Mg2Ga2Al (P4/mbm), wavelength: 250, thickness: 10
functional: PBEsol
CIELAB b*: 1
C* (CIE L*C*h): 3
solar absorptance αs (flat surface): 21 %
daylight transmittance at a film thickness of 10 nm: 11 %
spectral width of the hyperbolic region: 0.00 eV
polarised reflectance contrast ΔR at 250 nm: 14 points

Li6Au7Al16 (Fm-3m), wavelength: 633, thickness: 10
functional: PBEsol
CIELAB b*: -3
C* (CIE L*C*h): 3
solar absorptance αs (flat surface): 37 %
daylight transmittance at a film thickness of 10 nm: 14 %
spectral width of the hyperbolic region: 0.00 eV
polarised reflectance contrast ΔR at 633 nm: 0 points

LiMg4Sn2 (P4/mmm), wavelength: 250, thickness: 10
functional: PBEsol
CIELAB b*: -5
C* (CIE L*C*h): 6
solar absorptance αs (flat surface): 39 %
daylight transmittance at a film thickness of 10 nm: 10 %
spectral width of the hyperbolic region: 0.00 eV
polarised reflectance contrast ΔR at 250 nm: 1 points

Li2HgAl (P4/mmm), wavelength: 350, thickness: 10
functional: PBEsol
CIELAB b*: -2
C* (CIE L*C*h): 3
solar absorptance αs (flat surface): 19 %
daylight transmittance at a film thickness of 10 nm: 17 %
spectral width of the hyperbolic region: 0.00 eV
polarised reflectance contrast ΔR at 350 nm: 2 points

LiMgGa2 (I4/mmm), wavelength: 207, thickness: 10
functional: r2SCAN
CIELAB b*: 1
C* (CIE L*C*h): 6
solar absorptance αs (flat surface): 17 %
daylight transmittance at a film thickness of 10 nm: 30 %
spectral width of the hyperbolic region: 0.00 eV
polarised reflectance contrast ΔR at 207 nm: 5 points

PbZn19Sn2S19 (P3m1), wavelength: 555, thickness: 200
functional: r2SCAN
CIELAB b*: -4
C* (CIE L*C*h): 5
solar absorptance αs (flat surface): 77 %
daylight transmittance at a film thickness of 200 nm: 10 %
spectral width of the hyperbolic region: 0.48 eV
polarised reflectance contrast ΔR at 555 nm: 13 points

TiNiP8 (P-31c), wavelength: 633, thickness: 10
functional: PBEsol
CIELAB b*: 5
C* (CIE L*C*h): 5
solar absorptance αs (flat surface): 41 %
daylight transmittance at a film thickness of 10 nm: 20 %
spectral width of the hyperbolic region: 0.00 eV
polarised reflectance contrast ΔR at 633 nm: 4 points